First-principles data

formula  space group  case  method  remark  result
Zn2GeSiN4  P21  silicon-site vacancy  r2SCAN with HSE06 band edges  further charges may be stable  emission FWHM at 300 K for hole capture in charge state 0 0.52 eV
La2MgNiO6  R-3  chromium on the nickel site  r2SCAN with HSE06 band edges  Its formation energy is below zero at every Fermi level, so either the crystal takes up this defect in bulk, or a competing phase that would limit it isn't listed  emission FWHM at 300 K for hole capture in charge state 0 0.51 eV
MgZn2Se3  Cc  selenium on the zinc site, at (0.0, 0.42, 0.0), Wyckoff 4a  r2SCAN with HSE06 band edges  -  emission FWHM at 300 K for hole capture in charge state -1 0.49 eV
Y4Ga2O9  P21/c  magnesium on the yttrium site, 4e (0.27, 0.1, 0.8)  r2SCAN with HSE06 band edges  -  PL FWHM (300 K, electron capture, initial charge 0) 0.71 eV
BaNdGaO4  P212121  magnesium on the neodymium site  r2SCAN with HSE06 band edges  further charges may be stable  PL FWHM (300 K, electron capture, initial charge 0) 0.72 eV
BaBiSbO6  P-31c  oxygen-site vacancy  r2SCAN with HSE06 band edges  further charges may be stable  PL FWHM (300 K, electron capture, initial charge +2) 0.61 eV
CdIn4P4Se  R3m  phosphorus-site vacancy, at (0, 0, 0.05), Wyckoff 3a  r2SCAN+rVV10 with HSE06 band edges  further charges may be stable  PL FWHM (300 K, electron capture, initial charge +3) 0.36 eV
InAlP2  P-4m2  phosphorus-site vacancy  DD-RSH-CAM  -  emission FWHM at 300 K for hole capture in charge state 0 0.32 eV
Cd3ZnTe4  P-43m  interstitial Te  r2SCAN+rVV10 with HSE06 band edges  -  PL FWHM (300 K, electron capture, initial charge +1) 0.21 eV
BaSr2AlO4F  I4/mcm  barium-site vacancy  r2SCAN with HSE06 band edges  -  PL FWHM (300 K, electron capture, initial charge -1) 0.70 eV
ferroelectric orthorhombic hafnium dioxide  -  erbium on the hafnium site  r2SCAN with HSE06 band edges  -  PL FWHM (300 K, electron capture, initial charge 0) 0.64 eV
Al4SnSe7  Pc  selenium-site vacancy, at (0.37, 0.42, 0.69), Wyckoff 2a  r2SCAN+rVV10 with HSE06 band edges  -  PL FWHM (300 K, electron capture, initial charge +2) 0.63 eV
BaCa2MgSi2O8  P-3  magnesium-site vacancy  r2SCAN with HSE06 band edges  -  PL FWHM (300 K, electron capture, initial charge -1) 0.83 eV
AcSF  P4/nmm  zirconium on the actinium site  r2SCAN with HSE06 band edges  further charges may be stable  emission FWHM at 300 K for hole capture in charge state 0 0.44 eV
chalcopyrite copper aluminium diselenide  -  chromium on the copper site  r2SCAN with HSE06 band edges  -  PL FWHM (300 K, electron capture, initial charge +1) 0.23 eV
C22H34Cu2I2O4S4  C2/m  hydrogen-site vacancy, on the 8j site with fractional coordinates 0.19, 0.2, 0.02  r2SCAN+rVV10 with HSE06 band edges  -  emission FWHM at 300 K for hole capture in charge state -1 0.75 eV
Ca5MgTe6  C2/m  aluminum on the magnesium site  r2SCAN+rVV10 with HSE06 band edges  -  emission FWHM at 300 K for hole capture in charge state 0 0.31 eV
BaP4Te2  Pnma  sulfur on the phosphorus site, direct coordinates 0.1 0.25 0.67, Wyckoff symbol 4c  r2SCAN+rVV10 with HSE06 band edges  further charges may be stable  emission FWHM at 300 K for hole capture in charge state -1 0.31 eV
TiGe2O6  C2/c  niobium on the titanium site  r2SCAN with HSE06 band edges  further charges may be stable  emission FWHM at 300 K for hole capture in charge state 0 0.64 eV
RTP (RTP)  -  barium on the rubidium site, at (0.12, 0.78, 0.25), Wyckoff 4a  r2SCAN with HSE06 band edges  further charges may be stable  emission FWHM at 300 K for hole capture in charge state 0 0.73 eV
Ag2Ga2TeS3  C2  tellurium-site vacancy  r2SCAN with HSE06 band edges  -  emission FWHM at 300 K for hole capture in charge state -1 0.27 eV
stannite Cu2ZnSiTe4  I-42m  phosphorus on the silicon site  r2SCAN+rVV10 with HSE06 band edges  -  PL FWHM (300 K, electron capture, initial charge +1) 0.19 eV
BaP10  Cmc21  Se on P's site, site 4a at 0 0.19 0.58  r2SCAN with HSE06 band edges  -  emission FWHM at 300 K for hole capture in charge state 0 0.44 eV
Zn3GaAlSe6  R3  Ni on Zn's site  r2SCAN with HSE06 band edges  -  emission FWHM at 300 K for hole capture in charge state -1 0.26 eV
ErMoO4F  P21/c  molybdenum on the erbium site  r2SCAN with HSE06 band edges  further charges may be stable  PL FWHM (300 K, electron capture, initial charge +2) 0.62 eV
Mg2CdTe3  Cc  tellurium on the cadmium site  r2SCAN+rVV10 with HSE06 band edges  -  emission FWHM at 300 K for hole capture in charge state -1 0.50 eV
triclinic CaSi2O5  -  nitrogen on the oxygen site, 2i position, fractional coordinates 0.48, 0.28, 0.12  r2SCAN with HSE06 band edges  -  PL FWHM (300 K, electron capture, initial charge 0) 0.88 eV
Ga3AlO6  R-3  nitrogen on the oxygen site, Wyckoff position 18f (0.0, 0.3, 0.38)  r2SCAN with HSE06 band edges  further charges may be stable  PL FWHM (300 K, electron capture, initial charge 0) 0.70 eV
rutile germanium oxide  P42/mnm  carbon on the oxygen site  r2SCAN with HSE06 band edges  further charges may be stable  emission FWHM at 300 K for hole capture in charge state -1 0.60 eV
BiGa2S4  P4/nnc  fluorine on the sulfur site  r2SCAN with HSE06 band edges  further charges may be stable  emission FWHM at 300 K for hole capture in charge state -1 0.56 eV
α-molybdic oxide  Pnma  molybdenum self-interstitial  r2SCAN+rVV10 with HSE06 band edges  further charges may be stable  PL FWHM (300 K, electron capture, initial charge +5) 0.25 eV
ZnAl2GeN4  I-42m  nickel on the zinc site  r2SCAN with HSE06 band edges  further charges may be stable  PL FWHM (300 K, electron capture, initial charge +1) 0.46 eV